[PBEsol] HfTi3CN3 [No. 221]: conventional cell volume = 80.33 Å³, number of formula units Z = 1
[r²SCAN] GaBN2 [No. 8]: volume of the conventional unit cell = 136.1 Å³, number of atoms in the cell = 16